Computed values

With r²SCAN + SOC, we obtain for electrons in Cu2TiS3 (space group C2/m) (remark: The undoped crystal's own electrons and holes change the coefficient by 10 μV/K or more up to 10¹⁹ per cm³ at 600 K and up to 10²⁰ at 900 K, and the second set's often at heavier doping and lower temperature too. Those values, of which some even have their sign reversed, hang on the gap, and on giving electrons and holes the same relaxation time. r2SCAN usually makes a gap too narrow) a max. power factor/τ (T = 300 K) of 10 ×10¹⁰ W/(m K² s), a max. power factor/τ (T = 600 K) of 18 ×10¹⁰ W/(m K² s) and a max. power factor/τ (T = 900 K) of 20 ×10¹⁰ W/(m K² s). With r²SCAN + SOC, we obtain for holes in Hf2Ni2AlSb (space group I-42d) (remark: The undoped crystal's own electrons and holes change the coefficient by 10 μV/K or more up to 10¹⁹ per cm³ at 600 K and up to 10²⁰ at 900 K, and the second set's often at heavier doping and lower temperature too. Those values, of which some even have their sign reversed, hang on the gap, and on giving electrons and holes the same relaxation time. HSE06 gives these bands a gap of 0.59 eV) a max. power factor/τ (T = 300 K) of 21 ×10¹⁰ W/(m K² s), a max. power factor/τ (T = 600 K) of 39 ×10¹⁰ W/(m K² s) and a max. power factor/τ (T = 900 K) of 43 ×10¹⁰ W/(m K² s).